Computed values

When Cu$_{3}$NbSe$_{4}$ (space group I$\bar{4}$2m, No. 121) is calculated with r2SCAN meta-GGA, the conventional cell volume (16 atoms) is 348.6 Å³. We ran HSE06 hybrid DFT on RbAuBr$_{4}$ (space group P2$_{1}$/c, No. 14) and found that its unit cell volume (Z = 2) is 443.2 Å³. When Fr$_{2}$RbLuF$_{6}$ (space group Fm$\bar{3}$m, No. 225) is calculated with r²SCAN+D3(BJ)-ATM, the cell volume V is 883.7 Å³, the number of atoms in the cell is 40 and the volume per atom is 22.09 Å³. When CaAl$_{4}$As$_{4}$ (space group P3m1, No. 156) is calculated with r2SCAN meta-GGA, the unit cell volume (Z = 1) is 208.1 Å³.